Compound  Space group  Functional  Result
ZrWB4  P6/mmm, no. 191  DFT (r2SCAN)  conventional cell volume (6 atoms) 56.46 Å³
Al2InGa3As6  P31m, no. 157  DFT (PBEsol)  conventional cell volume (12 atoms) 282.5 Å³; volume per atom 23.54 Å³
Sr2BiPtO6  C2/m, no. 12  DFT (r2SCAN)  conventional cell volume 298.8 Å³; number of formula units Z 2
K2SeCl4I2  I4/mmm, no. 139  DFT-LDA  conventional cell volume (Z = 2) 508.3 Å³; volume per atom 28.24 Å³
TaGe  F-43m, no. 216  PBEsol+SOC  conventional cell volume 194.7 Å³; number of atoms in the cell 8; volume per atom 24.34 Å³
RuAl  R-3m, no. 166  AM05  conventional cell volume (hexagonal axes, Z = 3) 79.10 Å³
Au4Ag  I4/mmm  r²SCAN+D4+SOC  conventional cell volume (Z = 2) 171.2 Å³
CaAg2Te2  P-3m1, no. 164  AM05  conventional cell volume (Z = 1) 134.8 Å³